formula & space group & case & functional & remark & result \\
\hline
MgZnHfO4 & Imma & 600 K & r²SCAN & - & lattice thermal conductivity 5.5 W/(m K); isotopically pure lattice thermal conductivity 5.5 W/(m K); lattice thermal conductivity in 100 nm grains 3.6 W/(m K); lattice thermal diffusivity 1.6 mm²/s; isochoric heat capacity 3.32 MJ/(m³ K); heat capacity weighted anharmonic linewidth percent of frequency 4.6 \\
Mg4Se3S & Pmn21 & F atom occupying a S lattice site, defect formation energy minimized over growth conditions & r2SCAN+rVV10 with HSE06 band edges & - & formation energy with Fermi level in mid gap 0.84 eV \\
GaAlNP & Cc & - & PET-OMat-S (machine-learned potential) & without LO-TO splitting & highest zone-center phonon frequency 635 cm⁻¹ \\
Ba2Sr8In & C2/m & - & r²SCAN & - & density 3.11 g/cm³ \\
AgAlSe2O8 & C2/m & - & SevenNet-0+D3(BJ) (machine-learned potential) & - & lowest optical phonon at the zone centre (negative if imaginary) 50.63 cm⁻¹ \\
ZrTi3As4 & P3m1 & - & r²SCAN & - & net magnetic moment 0.00 μB per atom \\
Hg2Zn2OF6 & Fd-3m & - & r²SCAN & - & rms displacement along one axis at 298 K (Hg) 0.096 Å; rms displacement along one axis at 298 K (Zn) 0.085 Å; rms displacement along one axis at 298 K (O) 0.102 Å; rms displacement along one axis at 298 K (F) 0.115 Å \\
IrPd5 & Cmmm & - & r²SCAN & - & unscreened plasma energy of free electrons 5.46 eV; least unscreened plasma energy over polarisations 4.92 eV; lowest plasmon 7.93 eV; plasmonic quality −ε1/ε2 at 633 nm 0.94; sunlight absorbed by an opaque piece 22 %; daylight through a 10 nm film 17 % \\